Simulation summary

According to DFT-r2SCAN, the B2 YCd(100) surface (Pm-3m) (top layer Y, then Cd) has a WF of 3.04 eV.

According to DFT-PBEsol, a (001) film of ScIrAl2 (slab thickness of about 14 Å, indexed in the ordered cell, Al atoms nearest the surface replaced with Si) has a WF of 4.58 eV.

At the r²SCAN+rVV10 level, the In2SnSe(101) surface (I-42d) (top layer In, then Se, In and Se) shows a WF of 3.74 eV.

According to DFT-r2SCAN, the Zr6N(20-21) surface (P-31m) has a WF of 3.20 eV.